Computed values

hexagonal MgCdSe2 in P6_3mc | LDA | volume of the conventional unit cell: 213.9 Å³ | number of formula units Z: 2
orthorhombic Bi2OS2 in Ibam | r2SCAN | volume of the conventional unit cell: 444.8 Å³ | number of atoms in the cell: 20
tetragonal TlInSe2 | MACE-MPA-0 (machine-learned potential) | volume of the conventional unit cell (Z = 4): 483.0 Å³
trigonal BaSbAsO6 in P312 | r2SCAN | volume of the conventional unit cell (9 atoms): 132.3 Å³ | volume per atom: 14.69 Å³
FeHf2Si2 in Immm | r2SCAN | volume of the conventional unit cell: 153.2 Å³ | number of formula units Z: 2
monoclinic Y3Pd2Zn2Si4 in C2/m | r2SCAN | volume of the conventional unit cell: 392.0 Å³ | number of atoms in the cell: 22
Nb3Mo3Ni2 in P4mm | r2SCAN | volume of the conventional unit cell: 122.4 Å³ | number of formula units Z: 1
monoclinic Be2Hg4Te5Se in Cm | HSE06 | volume of the conventional unit cell: 698.8 Å³ | number of formula units Z: 2
rhombohedral Mg2HgZn2Te5 in R3m | HSE06 | volume of the conventional unit cell (hexagonal axes): 964.6 Å³ | number of formula units Z: 3
tetragonal MnTlAs in P4/nmm | r2SCAN | volume of the conventional unit cell: 147.2 Å³ | number of formula units Z: 2 | volume per atom: 24.54 Å³
MgTiRuIr in F-43m | TPSS | volume of the conventional unit cell: 233.5 Å³ | number of formula units Z: 4 | volume per atom: 14.59 Å³
4H-Ge in P6_3/mmc | Tersoff (force field) | volume of the conventional unit cell (8 atoms): 181.0 Å³ | volume per atom: 22.62 Å³